{"compound": "CoRhIr₂", "space_group": "Cm", "method": "DFT (r2SCAN)", "states at the Fermi level [per eV per atom]": 0.89}
{"compound": "Sc₂BiSe", "space_group": "P6₃/mmc", "method": "r2SCAN+rVV10", "density [g/cm³]": 6.74, "energy above competing phases [meV/atom]": 24, "cohesive energy [eV/atom]": 4.76, "states at Fermi level [per eV per atom]": 0.63}
{"compound": "CaNi₂CuGa₄", "space_group": "R3̄m", "method": "DFT (r2SCAN)", "interband ε2 (0.5 eV)": 43, "interband ε2 (0.75 eV)": 31, "interband ε2 (1 eV)": 26, "interband ε2 (1.25 eV)": 22, "interband ε2 (1.5 eV)": 12, "interband ε2 (2 eV)": 11}
{"compound": "La₂GaN₃", "space_group": "C2/c", "system": "at 300 K", "method": "DFT (r2SCAN)", "frequency below which heat is carried in 100 nm grains (50%) [cm-1]": 63, "frequency below which heat is carried in 100 nm grains (90%) [cm-1]": 269}